Simulation summary

Within PBEsol, BaSO3 (space group P21/m) is found to have a frequency of the lowest Γ-point optical mode (negative values denote imaginary frequencies) of 76.88 cm⁻¹, a direction-averaged CLTE at 300 K of 19.71 ppm/°C, a Grüneisen coefficient at a temperature of 300 K of 1.606, a C_p at 300 K of 96.15 J/(mol K) and an entropy (298.15 K) of 121.35 J/(mol K).
Within PBEsol+DMFT, Ti2TaC (space group P63/mmc) (5 GPa) is found to have a Sommerfeld constant of 9.556 mJ/(mol K²).
SnNb5Se8 (space group C2/m) was studied in r²SCAN, where its E_above_hull equals 115 meV atom⁻¹, its cohesive energy equals 4.83 eV per atom, its total DOS at the Fermi energy equals 0.37 per eV per atom, its unrenormalized Sommerfeld coefficient γ_0 equals 12.2 mJ/(mol K²), its density ρ equals 6.87 g/cm3 and its ΔE_f with SOC equals -0.852 eV per atom.
Within r²SCAN, non-crystalline Zr50Al19B31 (at.%) (remark: a learned potential made the glass) is found to have a vibrational entropy S_vib at 300 K of 3.02 k_B per atom and a zero-point energy per atom of 52.9 meV atom⁻¹.
Within r2SCAN+rVV10, Cs4MnSe4 (space group Ccce) is found to have an E_above_hull of 89 meV atom⁻¹, a cohesive energy of 3.10 eV per atom, a total DOS at the Fermi energy of 0.15 per eV per atom, an unrenormalized Sommerfeld coefficient γ_0 of 3.24 mJ/(mol K²) and a density ρ of 4.21 g/cm3.
Within r²SCAN, Sc6AsO12 (space group R-3) is found to have an E_above_hull of 63 meV atom⁻¹, a cohesive energy of 6.47 eV per atom, a total DOS at the Fermi energy of 0.40 per eV per atom, an unrenormalized Sommerfeld coefficient γ_0 of 18.1 mJ/(mol K²) and a density ρ of 4.31 g/cm3.
Within r²SCAN, D019 WIr3 is found to have a vib. entropy (50 K) of 9.2 J/(mol K), a vib. entropy (100 K) of 42.4 J/(mol K), a vib. entropy (200 K) of 98.0 J/(mol K), a vib. entropy (298 K) of 134.8 J/(mol K), a vib. entropy (600 K) of 202.8 J/(mol K) and a vib. entropy (1000 K) of 253.6 J/(mol K).
Within r²SCAN, Hf(SO4)2 (space group Pnma) is found to have an isochoric heat capacity C_V at T = 50 K of 30 J/(mol K), an isochoric heat capacity C_V at T = 100 K of 74 J/(mol K), an isochoric heat capacity C_V at T = 200 K of 134 J/(mol K), an isochoric heat capacity C_V at T = 298 K of 172 J/(mol K), an isochoric heat capacity C_V at T = 600 K of 231 J/(mol K) and an isochoric heat capacity C_V at T = 1000 K of 256 J/(mol K).
AgTiVO5 (space group Pnma) was studied in PET-MAD, harmonic, at constant volume, on a structure that the potential relaxed and DFT didn't, where its lattice specific heat C_v at 298 K (harmonic phonons, ML potential) equals 154.4 J/(mol K).
Within PBEsol+DMFT, Mg2Co3Ga (space group P63/mmc) is found to have a Sommerfeld constant of 64.50 mJ/(mol K²).
Within PBEsol+DMFT, NbPdSi (space group Pnma) ((010)-plane biaxial strain: -1.2%) is found to have a Sommerfeld constant of 4.572 mJ/(mol K²).
HfRuGe (space group P-6m2) was studied in PBEsol+DMFT, where its Sommerfeld constant equals 5.028 mJ/(mol K²).